Simulation summary

Formula	Space group	Method	Remark	Linear EO (Pockels) coefficient r51 [pm/V]	Linear EO (Pockels) coefficient r23 [pm/V]	Linear EO (Pockels) coefficient r33 [pm/V]	Linear EO (Pockels) coefficient r13 [pm/V]	Linear EO (Pockels) coefficient r42 [pm/V]
orthorhombic Al1 Bi1 S5 Sr2	No. 36	DFT-r2SCAN	signs depend on the cell's orientation	-4.71	-3.34	-1.82	-1.58	-0.39